r²SCAN predicts that BaMnS2 (space group Pnma) (species: O2) has an energy given off on taking up O2 of 4.86 eV per molecule and a mass that the first step takes up as O2 of 25.0 %. r2SCAN+U predicts that NiSiO4 (space group P-3m1) has a net moment of 0.00 μB/atom. rev-vdW-DF2 predicts that Cu2TiTe3 (space group C2/m) has an energy of formation of -0.40 eV/atom. evGW0 gives ordered In0.5Al0.5N (space group P21) a calculated band gap of 3.17 eV. In the lab, In0.5Al0.5N (alloy, wurtzite, P63mc) shows an optical gap of 2.56 eV (film, sputtered on sapphire, degenerate n-type 10^20-10^21 cm-3, Burstein-Moss shifted). LDA predicts that Ru15SSi16 (space group R3) has a calculated gap between filled and empty levels of 0.000 eV. r2SCAN with HSE06 band edges predicts that Al on the Mg site in CaMgSi (space group Pnma) (under the most favorable growth conditions for the defect) has a formation energy with Fermi level in mid gap of 0.15 eV. r²SCAN predicts that fergusonite LuNbO4 (space group C2/c) has a shear modulus of 64.9 GPa, a Young's modulus of 172 GPa, a Poisson ratio of 0.32, a density of 7.75 g/cm³, a hydrostatic bulk modulus of 160 GPa and a universal anisotropy index of 0.90. SevenNet-l3i5 (machine-learned potential) gives TaGaF6 (space group Fm-3m) (remark: without LO-TO splitting) a top optical phonon of 667 cm-1. r²SCAN gives the Gd3CuSiS7(10-10) surface (space group P63) (S-terminated, with S and Gd beneath) a moment within spheres of topmost atoms (Gd) of 6.93 μB. HSE06 predicts that TmP5 (space group P21/m) has a undoped Seebeck coefficient (600 K) of -198 μV/K and a undoped Seebeck coefficient (900 K) of -188 μV/K. r2SCAN+U predicts that CaMnSeO4 (space group P4/mmm) has a largest atomic moment of 3.99 μB, a magnetisation of 0.00 T and a lead of parallel spins over the best other order of -67 meV per magnetic atom. r2SCAN+rVV10 gives CH4FMgNa3O7P2 (space group P21/m) a gap slope with pressure of 104 meV/GPa, a calculated gap slope with log volume of -5.59 eV, a calculated least direct gap slope with log volume of -5.59 eV and a hydrostatic bulk modulus of 53.7 GPa. PBEsol gives ordered Mg0.25Zn0.75S (space group R3m) a volume of 20.0 Å³/atom. r²SCAN gives Ga6N2P3As (space group P3m1) a lowest optical phonon at the zone centre (negative if imaginary) of 49.03 cm⁻¹. r2SCAN + spin-orbit coupling predicts that hole-type charge carriers in ordered AgGa0.5Al0.5Se2 (space group I-4) has a highest power factor over relaxation time (300 K) of 16 ×10¹⁰ W/(m K² s), a highest power factor over relaxation time (600 K) of 35 ×10¹⁰ W/(m K² s) and a highest power factor over relaxation time (900 K) of 47 ×10¹⁰ W/(m K² s). r2SCAN+D3(BJ) predicts that γ-InSe (-2% (0001) biaxial strain) has a strain normal to the (0001) plane of 1.480 %.